DFT results

- HgMg4S5 in R-3m: PBEsol unit cell volume (hexagonal axes, 30 atoms) 542.3 Å³
- LaPt5 in Cmmm: PBEsol unit cell volume (Z = 2) 219.0 Å³
- Ga4Ni2Lu3 in P-6: r2SCAN unit cell volume 156.3 Å³, number of formula units Z 1
- Al5Ga2P7 in R3m: HSE06 unit cell volume (hexagonal axes) 857.4 Å³, number of atoms in the cell 42, volume per atom 20.41 Å³
- BeTlAlSe4 in I-4: r2SCAN unit cell volume (14 atoms) 347.6 Å³, volume per atom 24.83 Å³
- GaLiCs2H6 in P-3m1: PBEsol unit cell volume (Z = 1) 153.3 Å³
- L10 AgAu: EAM (force field) unit cell volume 33.50 Å³, number of atoms in the cell 2, volume per atom 16.75 Å³
- FeCu6O8 in Fm-3m: r2SCAN+U unit cell volume 743.4 Å³, number of formula units Z 4
- Au2La5 in C2/c: r2SCAN unit cell volume 924.0 Å³, number of atoms in the cell 28, volume per atom 33.00 Å³
- ZnHg3Se4 in Amm2: Stillinger-Weber (force field) unit cell volume 427.4 Å³, number of formula units Z 2, volume per atom 26.71 Å³
- Hf2NiLiF11 in C2/m: PBE+U unit cell volume 406.5 Å³, number of formula units Z 2
- GeSi4 in I41/amd: HSE06 unit cell volume (20 atoms) 412.1 Å³
- VCr2GaB4 in Pmmm: PBEsol unit cell volume 69.29 Å³, number of atoms in the cell 8
- calcium subnitride (Ca2N) in R-3m: rev-vdW-DF2 unit cell volume (hexagonal axes) 209.8 Å³, number of atoms in the cell 9
- Ga4NiMg in Cmcm: r2SCAN unit cell volume 385.0 Å³, number of formula units Z 4
- Sn2PbZn3P6 in P-4m2: PET-MAD-S 1.6 (machine-learned potential) unit cell volume 277.5 Å³, number of atoms in the cell 12, volume per atom 23.13 Å³
- GaCoU in P-62m: GAM (remark: doubtful) unit cell volume (9 atoms) 157.3 Å³, volume per atom 17.48 Å³
- Sn2SiSe6 in R-3: r2SCAN+D3(BJ) unit cell volume (hexagonal axes) 666.0 Å³, number of formula units Z 3
- Ga2MgSiAs4 in I-42m: PET-OMat-S+D3(BJ) (machine-learned potential) unit cell volume (Z = 2) 369.6 Å³, volume per atom 23.10 Å³
- PbGe3 in P3m1: PET-MAD-S 1.6 (machine-learned potential) unit cell volume (Z = 2) 220.9 Å³
- rocksalt tantalum monocarbide in Fm-3m: LDA unit cell volume (Z = 4) 86.00 Å³
- TiTaNbC3 in P4mm: r2SCAN unit cell volume (12 atoms) 130.4 Å³
- InGa2AlO6 in P21/c: r2SCAN unit cell volume 442.0 Å³, number of formula units Z 4
- BAl2N3 in I-4m2: revPBE unit cell volume 109.8 Å³, number of formula units Z 2
- Sr2Si2S3O3 in Fmmm: r2SCAN unit cell volume 591.6 Å³, number of formula units Z 4
- lithium zirconium nitride (Li2ZrN2) in R-3m: r2SCAN unit cell volume (hexagonal axes) 157.7 Å³, number of formula units Z 3
- Ba2CaHf3O9 in Amm2: PBE unit cell volume (30 atoms) 435.9 Å³
- Th2N2Se in P-3m1: r2SCAN+rVV10 unit cell volume 100.7 Å³, number of formula units Z 1, volume per atom 20.14 Å³
- BiIn2S in P4/mmm: PBEsol unit cell volume (4 atoms) 104.5 Å³
- RhGe4 in P3121: r2SCAN+rVV10 unit cell volume (Z = 3) 259.1 Å³, volume per atom 17.28 Å³
- Sc2AlP in Cmcm: PBEsol unit cell volume 309.1 Å³, number of atoms in the cell 16
- Al3In3P2Sb4 in P3m1: PET-OMAD-S (machine-learned potential) unit cell volume (12 atoms) 343.5 Å³